Simulation summary

crystal & symmetry & functional & ω_upper/ω_lower for the first phonon band gap (PBEsol, 1 if none) & E_ZPE from PBEsol phonons [meV/atom] & phonon entropy at 298 K calculated with the PBEsol functional [J/(mol K)] & harmonic C_v(298 K) from PBEsol [J/(mol K)] \\
\hline
MgBeF4 & Cmcm & PBEsol, harmonic & 1.03 & 71.0 & 109.8 & 111.6 \\